CoB (#62), Niᵢ center by r²SCAN (remark: with one B atom pushed out of its site, with the framework broken) => Ni–host binding energy for a single guest atom -4.97 eV